r²SCAN gives phenakite-type LiGaSiO4 a unit-cell volume (hexagonal axes) of 1464 Å³ and a number of formula units Z of 18.
r2SCAN+U predicts that Ca5Fe3O8 [F222] has a unit-cell volume (Z = 4) of 794.9 Å³.
PET-OMat-S+D3(BJ) (machine-learned potential) gives orthorhombic LuGaTe3 [Cmc2_1] a unit cell volume (Z = 4) of 639.8 Å³.
SevenNet-0 (machine-learned potential) gives tetragonal Zn4S2SeTe [I-4] a conventional cell volume of 372.0 Å³, a number of formula units Z of 2 and a volume per atom of 23.25 Å³.
PET-OMat-S (machine-learned potential) gives hexagonal HfSe [P6_3/mmc] a cell volume V (4 atoms) of 77.32 Å³.
SevenNet-0 (machine-learned potential) gives PtNi3GeSi3 [Pm] a unit cell volume of 107.2 Å³ and a number of atoms in the cell of 8.
PET-OMat-S (machine-learned potential) predicts that monoclinic Ba3Cd2As4 [C2/m] has a conventional cell volume (18 atoms) of 552.9 Å³ and a volume per atom of 30.71 Å³.
PBE+D3(BJ) gives trigonal Se [P3_121] a volume of the conventional unit cell of 73.43 Å³, a number of atoms in the cell of 3 and a volume per atom of 24.48 Å³.
MACE-MPA-0 (machine-learned potential) gives tetragonal Ti3RhCo2 [P4/mmm] a unit cell volume of 82.97 Å³, a number of formula units Z of 1 and a volume per atom of 13.83 Å³.
r²SCAN predicts that hexagonal BaPtSi [P6_3/mmc] has a cell volume V of 152.9 Å³ and a number of formula units Z of 2.
SevenNet-0 (machine-learned potential) predicts that orthorhombic PtPdGeSi [Pmc2_1] has a unit cell volume (Z = 2) of 128.3 Å³.
HSE06 predicts that monoclinic Zr4PbSiN2 [P2/m] has a volume of the unit cell (Z = 1) of 133.9 Å³.